First-principles data

| crystal | space group | method | lightness (L*) | a* | yellowness (b*) | C* (CIELAB color) |
|---|---|---|---|---|---|---|
| ScCo2B4 | Immm, orthorhombic | r2SCAN meta-GGA | 77 | -3 | 3 | 4 |
| CrMn2FeN | P4/mmm, tetragonal | r2SCAN meta-GGA | 75 | 0.00 | 3 | 3 |